When CsAlH2 (Cmcm, orthorhombic) is calculated with DFT-r2SCAN, the volume of the conventional unit cell is 381.9 Å³ and the number of atoms in the cell is 16.
We ran DFT-r2SCAN on L10 ZnPt and found that its cell volume V is 28.47 Å³ and its number of formula units Z is 1.
When hexagonal LaBr3 is calculated with DFT (LDA), the cell volume V is 235.3 Å³ and the number of formula units Z is 2.
We ran DFT-r2SCAN on NdNi2Sb2 (P4/nmm, tetragonal) and found that its volume of the conventional unit cell is 197.5 Å³ and its number of atoms in the cell is 10.
When CrSnS2Cl (Pnma, orthorhombic) is calculated with DFT-PBE, the volume of the unit cell (20 atoms) is 442.8 Å³ and the volume per atom is 22.14 Å³.
We ran HISS on HgGa4As4Te (R3m, rhombohedral) and found that its unit cell volume (hexagonal axes) is 733.9 Å³ and its number of atoms in the cell is 30.
We ran PET-OMAD-S (machine-learned potential) on In2GaNAs2 (P3m1, trigonal) and found that its volume of the conventional unit cell is 133.5 Å³ and its number of formula units Z is 1.
We ran r2SCAN+SOC on PtAl4Pb (P4/mmm, tetragonal) and found that its cell volume is 121.2 Å³, its number of formula units Z is 1 and its volume per atom is 20.21 Å³.
We ran DFT-r2SCAN on NiAg8In5 (Amm2, orthorhombic) and found that its unit cell volume is 520.3 Å³, its number of atoms in the cell is 28 and its volume per atom is 18.58 Å³.
We ran DFT-PBEsol on ReTcO6 (P4/mmm, tetragonal) and found that its unit cell volume (8 atoms) is 105.0 Å³ and its volume per atom is 13.13 Å³.
When CsScPBr (R3m) is calculated with MACE-MPA-0 (machine-learned potential), the unit cell volume (hexagonal axes) is 370.4 Å³ and the number of atoms in the cell is 12.
We ran r2SCAN+U on Co2As2O7 (P1, triclinic) and found that its volume of the unit cell is 132.6 Å³ and its number of formula units Z is 1.
We ran DFT-r2SCAN on Mg2Pt (I4/mcm, tetragonal) and found that its cell volume V (12 atoms) is 224.6 Å³.
We ran BEEF-vdW on Zr4IrRhCo2 (Amm2, orthorhombic) and found that its unit cell volume is 282.2 Å³ and its number of atoms in the cell is 16.
When Sr5Cu2In (I4/mcm) is calculated with DFT-r2SCAN, the unit cell volume is 1118 Å³, the number of formula units Z is 4 and the volume per atom is 34.94 Å³.
When Zr2FeCo3 (R-3m) is calculated with DFT-r2SCAN, the unit-cell volume (hexagonal axes) is 256.9 Å³ and the number of atoms in the cell is 18.
We ran PBE0 on cementite (Fe3C) (Pnma) and found that its unit cell volume (Z = 4) is 161.3 Å³.
We ran DFT-r2SCAN on Zn4H2SCl4 (Cmc21) and found that its volume of the unit cell (44 atoms) is 1037 Å³.
When BaMgAg2V2O8 (P-3, trigonal) is calculated with MACE-MPA-0 (machine-learned potential), the conventional cell volume (Z = 1) is 200.0 Å³.
When Ca7La2Os (R-3m, rhombohedral) is calculated with DFT-r2SCAN, the unit cell volume (hexagonal axes) is 1259 Å³, the number of formula units Z is 3 and the volume per atom is 41.96 Å³.
When Zr3Sc3Ru2Rh4 (I4/mmm, tetragonal) is calculated with TM, the unit cell volume (24 atoms) is 406.3 Å³ and the volume per atom is 16.93 Å³.
We ran DFT-HSE06 on Y2Ag2In3 (C2/m, monoclinic) and found that its cell volume is 330.5 Å³ and its number of atoms in the cell is 14.
We ran PET-OMAD-S (machine-learned potential) on WSeO6 (P6/mmm, hexagonal) and found that its unit cell volume is 328.2 Å³, its number of atoms in the cell is 24 and its volume per atom is 13.68 Å³.
We ran PBE+D3 on matlockite-type SrFCl (P4/nmm, tetragonal) and found that its unit cell volume is 119.9 Å³ and its number of formula units Z is 2.